DFT results

- triclinic CsPbInBr₅Cl (space group P1): DFT-PBEsol energy relative to the composition-weighted average of CsPbInCl₆ and CsPbInBr₆ in their P312 forms -0.318 meV per atom